First-principles data

| Crystal | Symmetry | Theory | Result |
|---|---|---|---|
| MoPt2-type VPt2 | - | r2SCAN meta-GGA | imaginary part of the interband dielectric function at 0.5 eV 61; imaginary part of the interband dielectric function at 0.75 eV 37; imaginary part of the interband dielectric function at 1 eV 35; imaginary part of the interband dielectric function at 1.25 eV 38; imaginary part of the interband dielectric function at 1.5 eV 43; imaginary part of the interband dielectric function at 2 eV 40 |
| monoclinic InGa2AlP4 | Cm | HSE06 hybrid DFT | calculated direct band gap 2.448 eV |